DFT results

According to SevenNet-0 (machine-learned potential), Cu2ZnPbS4 in I-42m, tetragonal has a bulk elastic modulus of 62 GPa.